First-principles data

crystal & symmetry & functional & result \\
\hline
CrIn₂F₆ & P1̄ & r2SCAN+U & field gradient Vzz (In) -18.4 ×10²¹ V/m²; field gradient's asymmetry (In) 0.08; quadrupole coupling size (In) 344 MHz; highest NQR line (In) 57.3 MHz; field gradient Vzz (Cr) -5.64 ×10²¹ V/m²; field gradient's asymmetry (Cr) 0.08 \\
Au₆Ag₂Sb & C2/m & r²SCAN & field gradient Vzz (Sb) -10.3 ×10²¹ V/m²; field gradient's asymmetry (Sb) 0.19; quadrupole coupling size (Sb) 136 MHz; highest NQR line (Sb) 40.4 MHz \\
SnBa₂OF₆ & Cc & r²SCAN & field gradient Vzz (Sn) -21.1 ×10²¹ V/m²; field gradient's asymmetry (Sn) 0.12; field gradient Vzz (O) 10.0 ×10²¹ V/m²; field gradient's asymmetry (O) 0.52; quadrupole coupling size (O) 6.21 MHz; highest NQR line (O) 1.78 MHz \\
Au₅Ag₂Ba₄ & P2/m & r²SCAN & field gradient Vzz (Ag) 9.80 ×10²¹ V/m²; field gradient's asymmetry (Ag) 0.12 \\
Rh₃Pd₂AgSe₈ & R3m & r²SCAN & field gradient Vzz (Ag) -1.66 ×10²¹ V/m²; field gradient's asymmetry (Ag) 0.00; field gradient Vzz (Rh) -3.23 ×10²¹ V/m²; field gradient's asymmetry (Rh) 0.17 \\
Ba3InCl3F6 & P63/m & r²SCAN & field gradient Vzz (Ba) -2.69 ×10²¹ V/m²; field gradient's asymmetry (Ba) 0.48; quadrupole coupling size (Ba) 15.4 MHz; highest NQR line (Ba) 7.98 MHz; field gradient Vzz (In) -8.76 ×10²¹ V/m²; field gradient's asymmetry (In) 0.00 \\
Bi₅Ca₈As & I4̄ & r2SCAN+rVV10 & field gradient Vzz (As) 4.44 ×10²¹ V/m²; field gradient's asymmetry (As) 0.00; quadrupole coupling size (As) 33.4 MHz; highest NQR line (As) 16.7 MHz \\
ordered Hf₀.₂₅Ti₀.₇₅C & Pm3̄m & r²SCAN & field gradient Vzz (Hf) 0.00 ×10²¹ V/m²; field gradient Vzz (Ti) 0.87 ×10²¹ V/m²; field gradient's asymmetry (Ti) 0.00; quadrupole coupling size (Ti) 5.18 MHz; highest NQR line (Ti) 1.11 MHz \\
Al₂PdIr₂CrTi₂ & P4̄m2 & r²SCAN & field gradient Vzz (Al) -0.52 ×10²¹ V/m²; field gradient's asymmetry (Al) 0.77; quadrupole coupling size (Al) 1.85 MHz; highest NQR line (Al) 0.508 MHz \\
C₁₄H₁₁FN₂OS & P1̄ & r2SCAN+rVV10 & field gradient Vzz (O) -15.1 ×10²¹ V/m²; field gradient's asymmetry (O) 0.15; quadrupole coupling size (O) 9.35 MHz; highest NQR line (O) 2.79 MHz; field gradient Vzz (S) 20.1 ×10²¹ V/m²; field gradient's asymmetry (S) 0.88 \\
ordered Sn₀.₅Si₀.₅PO₄ & C2/m & r²SCAN & field gradient Vzz (Sn) -7.36 ×10²¹ V/m²; field gradient's asymmetry (Sn) 0.28; field gradient Vzz (Si) -1.88 ×10²¹ V/m²; field gradient's asymmetry (Si) 0.32; field gradient Vzz (P) -2.77 ×10²¹ V/m²; field gradient's asymmetry (P) 0.02 \\
ordered Hf₀.₂₅Zr₀.₅Ti₀.₂₅N & P2/m & r²SCAN & field gradient Vzz (Hf) 2.27 ×10²¹ V/m²; field gradient's asymmetry (Hf) 0.42; quadrupole coupling size (Hf) 185 MHz; highest NQR line (Hf) 39.0 MHz; field gradient Vzz (Ti) -0.21 ×10²¹ V/m²; field gradient's asymmetry (Ti) 0.25 \\
Zn₂SiTe₄ & P4̄2m & r2SCAN+rVV10 & field gradient Vzz (Te) 32.8 ×10²¹ V/m²; field gradient's asymmetry (Te) 0.93 \\
Cd3BeTe4 & P-43m & r2SCAN+rVV10 & field gradient Vzz (Cd) 5.15 ×10²¹ V/m²; field gradient's asymmetry (Cd) 0.00; field gradient Vzz (Be) 0.00 ×10²¹ V/m²; field gradient Vzz (Te) 5.06 ×10²¹ V/m²; field gradient's asymmetry (Te) 0.00 \\
ScRbP₂S₆ & Fdd2 & r2SCAN+rVV10 & field gradient Vzz (Rb) -2.76 ×10²¹ V/m²; field gradient's asymmetry (Rb) 0.39; quadrupole coupling size (Rb) 8.92 MHz; highest NQR line (Rb) 4.57 MHz; field gradient Vzz (Sc) -1.34 ×10²¹ V/m²; field gradient's asymmetry (Sc) 0.61 \\
AgGaSe₂O₆ & Pnma & r²SCAN & field gradient Vzz (Ag) 3.95 ×10²¹ V/m²; field gradient's asymmetry (Ag) 0.14; field gradient Vzz (Ga) -2.94 ×10²¹ V/m²; field gradient's asymmetry (Ga) 0.14; quadrupole coupling size (Ga) 12.2 MHz; highest NQR line (Ga) 6.09 MHz \\
La₄CaS₅ & I4/m & r2SCAN+rVV10 & field gradient Vzz (Ca) 0.87 ×10²¹ V/m²; field gradient's asymmetry (Ca) 0.00; quadrupole coupling size (Ca) 0.853 MHz; highest NQR line (Ca) 0.183 MHz; field gradient Vzz (La) 1.49 ×10²¹ V/m²; field gradient's asymmetry (La) 0.26 \\
Pt₂SrGeSi & P4/nmm & r²SCAN & field gradient Vzz (Si) -2.79 ×10²¹ V/m²; field gradient's asymmetry (Si) 0.00 \\
C₄H₁₅NO₁₂Si₅ & P2₁ & r2SCAN+rVV10 & field gradient Vzz (N) -0.43 ×10²¹ V/m²; field gradient's asymmetry (N) 0.55; quadrupole coupling size (N) 0.212 MHz; highest NQR line (N) 0.188 MHz \\
InCr(BF4)2 & C2/m & r2SCAN+U & field gradient Vzz (In) -19.7 ×10²¹ V/m²; field gradient's asymmetry (In) 0.20; quadrupole coupling size (In) 367 MHz; highest NQR line (In) 61.0 MHz; field gradient Vzz (Cr) 13.6 ×10²¹ V/m²; field gradient's asymmetry (Cr) 0.07 \\
Zn₂₃Sc₆Ge & Fm3̄m & r²SCAN & field gradient Vzz (Sc) 0.26 ×10²¹ V/m²; field gradient's asymmetry (Sc) 0.00; quadrupole coupling size (Sc) 1.40 MHz; highest NQR line (Sc) 0.299 MHz; field gradient Vzz (Ge) 0.00 ×10²¹ V/m² \\
Sn₃Pt₂Sc₃ & P6̄2m & r²SCAN & field gradient Vzz (Sc) 3.44 ×10²¹ V/m²; field gradient's asymmetry (Sc) 0.60; quadrupole coupling size (Sc) 18.3 MHz; highest NQR line (Sc) 3.78 MHz; field gradient Vzz (Sn) -10.2 ×10²¹ V/m²; field gradient's asymmetry (Sn) 0.06 \\
C₆H₄CuN₄O₂ & P2₁2₁2₁ & r2SCAN+rVV10 & field gradient Vzz (Cu) -16.0 ×10²¹ V/m²; field gradient's asymmetry (Cu) 0.94; quadrupole coupling size (Cu) 85.2 MHz; highest NQR line (Cu) 48.5 MHz \\
InMoSc₂C & P4/mmm & r²SCAN & field gradient Vzz (Sc) -7.70 ×10²¹ V/m²; field gradient's asymmetry (Sc) 0.51; quadrupole coupling size (Sc) 40.9 MHz; highest NQR line (Sc) 8.53 MHz; field gradient Vzz (Mo) -32.1 ×10²¹ V/m²; field gradient's asymmetry (Mo) 0.00 \\